Calculated properties

PW91 gives In3GaP4 in Pmmm a conventional cell volume of 173.6 Å³ and a number of atoms in the cell of 8.

PET-OMat-S (machine-learned potential) predicts that AlGa3N4 in C2/m, monoclinic has a conventional cell volume of 151.0 Å³, a number of formula units Z of 2 and a volume per atom of 9.434 Å³.

DFT-r2SCAN gives Lu5Ge3 in P6_3/mcm, hexagonal a conventional cell volume (16 atoms) of 363.8 Å³.

r²SCAN+U+rVV10 gives Y2BiNiO6 in P1 a conventional cell volume of 811.8 Å³ and a number of atoms in the cell of 60.

DFT-r2SCAN gives Mg3Ir2Al7 in C2/c a conventional cell volume of 859.2 Å³ and a number of formula units Z of 4.

DFT-r2SCAN predicts that ordered EuMg2Si0.5Ge1.5 in Amm2, orthorhombic has a conventional cell volume of 440.0 Å³, a number of atoms in the cell of 20 and a volume per atom of 22.00 Å³.

DFT-PBEsol gives MoV2Se6 in P4_2/mnm, tetragonal a conventional cell volume (18 atoms) of 360.5 Å³.

r²SCAN+rVV10 gives CsScSe2O6 in Pnma, orthorhombic a conventional cell volume (40 atoms) of 669.2 Å³.

DFT-PBEsol predicts that Al2FeLaO6 in I-42m, tetragonal (remark: not the ground state) has a conventional cell volume (20 atoms) of 199.6 Å³.

PET-OMat-S (machine-learned potential) gives Ta2ZrN3 in P-3m1, trigonal a conventional cell volume of 67.32 Å³ and a number of formula units Z of 1.

DFT-PBE gives Ru2NbZrSi2 in Pm, monoclinic a conventional cell volume (Z = 3) of 278.0 Å³.

DFT-r2SCAN predicts that Na2H2P2O7 in Fddd has a conventional cell volume (208 atoms) of 2286 Å³ and a volume per atom of 10.99 Å³.